DFT results

When the C_{N} defect in Mg3CaGeN4 (Cm) (site 2a at 0.14 0 0.54) is calculated with r²SCAN with HSE06 band edges, the unpaired electron count at charge 0 is 1 and the unpaired electron count at charge -1 is 0.00.

We ran r²SCAN with HSE06 band edges on the Al_{Si} defect in Y2BaSi2O7F2 (P-1) (site 2i at 0.27 0.93 0.22) (remark: further charges may be stable) and found that its unpaired electron count at charge 0 is 1 and its unpaired electron count at charge -1 is 0.00.

When the N_{O} defect in strontium titanate (P4mm) (site 1b at 0.5 0.5 0.02) is calculated with r²SCAN with HSE06 band edges (remark: further charges may be stable; By its imaginary polar vibration the perfect crystal would distort at 0 K, and these numbers are for the undistorted form), the unpaired electron count at charge +3 is 2, the unpaired electron count at charge +2 is 1 and the unpaired electron count at charge -1 is 0.00.

We ran r²SCAN with HSE06 band edges on the V_{Sc} defect in WSc2O6 (P4_2/mnm) and found that its unpaired electron count at charge +3 is 0.00, its unpaired electron count at charge +2 is 1 and its unpaired electron count at charge -3 is 0.00.